| compound | symmetry | method | remark | electron effective mass m* [m0] |
|---|---|---|---|---|
| triclinic KAgZnSeS | P-1 | SOGGA | - | 0.29 |
| monoclinic C9H13NO3 | P21 | r2SCAN+rVV10 | - | 6.80 |
| triclinic C10H14O4Pt | P-1 | HLE17 | doubtful | 4.40 |
| Mg5MnSe6 | C2/m | r2SCAN | - | 0.32 |
| CsRbOsO4 | I-4 | PBEsol | - | 2.91 |
| triclinic KSbO(OH)4 | P-1 | r2SCAN | - | 0.49 |
| Na3Fe(PO4)2 | C2/c | r2SCAN+U | - | 45.00 |
| rhombohedral NaAsSe2 | R3m | r2SCAN | - | 0.17 |
| monoclinic ZnP4O11 (zinc ultraphosphate) | P21/c | r2SCAN | - | 0.53 |
| monoclinic BaSrBi2O6 | P21 | r2SCAN | - | 0.41 |
| RbNaNpBr6 | P-31c | r2SCAN+rVV10 | - | 29.00 |
| tetragonal Tl2CdF4 | I4/mmm | LDA | - | 0.54 |